First-principles data

We ran r2SCAN on ScZrNiCu (Amm2) and found that its avg. Bader charge (Sc) is 1.52 e, its avg. Bader charge (Zr) is 1.35 e, its avg. Bader charge (Ni) is -1.52 e and its avg. Bader charge (Cu) is -1.35 e.
We ran r2SCAN on Zr3Cu2Zn (P4/mmm) and found that its avg. Bader charge (Zr) is 1.20 e, its avg. Bader charge (Cu) is -1.26 e and its avg. Bader charge (Zn) is -1.08 e.
When ZnSnF4 (P-1) is calculated with r2SCAN, the avg. Bader charge (Zn) is 1.53 e, the avg. Bader charge (Sn) is 1.62 e and the avg. Bader charge (F) is -0.79 e.
We ran r2SCAN+U+rVV10 on Tl2CrCl5 (P4/mmm) and found that its avg. Bader charge (Tl) is 0.79 e, its avg. Bader charge (Cr) is 1.66 e and its avg. Bader charge (Cl) is -0.65 e.
We ran r2SCAN on La3Ga2Ge3 (Cmcm) and found that its avg. Bader charge (La) is 1.38 e, its avg. Bader charge (Ga) is -0.58 e and its avg. Bader charge (Ge) is -0.99 e.
When Y8P3Te4Se (R-3m) is calculated with r2SCAN+rVV10, the avg. Bader charge (Y) is 1.72 e, the avg. Bader charge (P) is -2.15 e, the avg. Bader charge (Te) is -1.43 e and the avg. Bader charge (Se) is -1.63 e.
When Rb2K3US6 (C2/m) is calculated with r2SCAN+rVV10, the avg. Bader charge (Rb) is 0.80 e, the avg. Bader charge (K) is 0.82 e, the avg. Bader charge (U) is 2.22 e and the avg. Bader charge (S) is -1.04 e.
We ran r2SCAN on V5W4Rh (P4/mmm) and found that its avg. Bader charge (V) is 0.82 e, its avg. Bader charge (W) is -0.72 e and its avg. Bader charge (Rh) is -1.18 e.
When Y3Ag4Sn2Si2 (Immm) is calculated with r2SCAN, the avg. Bader charge (Y) is 1.69 e, the avg. Bader charge (Ag) is -0.61 e, the avg. Bader charge (Sn) is -0.39 e and the avg. Bader charge (Si) is -0.93 e.
When SiAs (Cmc21) is calculated with r2SCAN+rVV10, the avg. Bader charge (Si) is 0.83 e and the avg. Bader charge (As) is -0.83 e.
When Ca3HfSi2O9 (P2_1/c) is calculated with r2SCAN, the avg. Bader charge (Ca) is 1.63 e, the avg. Bader charge (Hf) is 2.72 e, the avg. Bader charge (Si) is 3.31 e and the avg. Bader charge (O) is -1.58 e.
We ran r2SCAN on Y3MnNi8 (R3m) and found that its avg. Bader charge (Y) is 1.52 e, its avg. Bader charge (Mn) is 0.47 e and its avg. Bader charge (Ni) is -0.63 e.
We ran r2SCAN on Ba6Pd3O (Cmc2_1) and found that its avg. Bader charge (Ba) is 1.11 e, its avg. Bader charge (Pd) is -1.72 e and its avg. Bader charge (O) is -1.48 e.
When BaSr2Al2Sb4 (C2/m) is calculated with r2SCAN+rVV10, the avg. Bader charge (Ba) is 1.24 e, the avg. Bader charge (Sr) is 1.43 e, the avg. Bader charge (Al) is 1.45 e and the avg. Bader charge (Sb) is -1.75 e.
When Mg3Ru2IrSn3 (P-62m) is calculated with r2SCAN, the avg. Bader charge (Mg) is 1.58 e, the avg. Bader charge (Ru) is -1.18 e, the avg. Bader charge (Ir) is -2.33 e and the avg. Bader charge (Sn) is -0.02 e.
When CoSn3Te (P2_1) is calculated with r2SCAN+rVV10, the avg. Bader charge (Co) is -0.45 e, the avg. Bader charge (Sn) is 0.33 e and the avg. Bader charge (Te) is -0.54 e.
We ran r2SCAN on Hf3Pt12Au (P4/mmm) and found that its avg. Bader charge (Hf) is 2.00 e, its avg. Bader charge (Pt) is -0.50 e and its avg. Bader charge (Au) is -0.01 e.
We ran r2SCAN on Ba3Pb2ThO9 (P-3m1) and found that its avg. Bader charge (Ba) is 1.60 e, its avg. Bader charge (Pb) is 2.13 e, its avg. Bader charge (Th) is 2.69 e and its avg. Bader charge (O) is -1.31 e.
We ran r2SCAN on Ca4TcN5 (I4) and found that its avg. Bader charge (Ca) is 1.44 e, its avg. Bader charge (Tc) is 1.97 e and its avg. Bader charge (N) is -1.55 e.
We ran r2SCAN on Ba2Pd4In3Ga (P-4m2) and found that its avg. Bader charge (Ba) is 1.28 e, its avg. Bader charge (Pd) is -0.88 e, its avg. Bader charge (In) is 0.27 e and its avg. Bader charge (Ga) is 0.13 e.
We ran r2SCAN+rVV10 on SrSc2Te4 (Pnma) and found that its avg. Bader charge (Sr) is 1.49 e, its avg. Bader charge (Sc) is 1.70 e and its avg. Bader charge (Te) is -1.22 e.
When C11H6Fe3N2O8S2 (P-1) is calculated with r2SCAN+rVV10, the avg. Bader charge (Fe) is 0.83 e, the avg. Bader charge (C) is 0.88 e, the avg. Bader charge (O) is -1.19 e, the avg. Bader charge (N) is -1.28 e, the avg. Bader charge (H) is 0.19 e and the avg. Bader charge (S) is -0.61 e.
We ran r2SCAN on CaIr3Ga2 (P6/mmm) and found that its avg. Bader charge (Ca) is 1.47 e, its avg. Bader charge (Ir) is -0.87 e and its avg. Bader charge (Ga) is 0.57 e.
We ran r2SCAN on Ba4Au5Ge3 (Cm) and found that its avg. Bader charge (Ba) is 1.32 e, its avg. Bader charge (Au) is -0.82 e and its avg. Bader charge (Ge) is -0.39 e.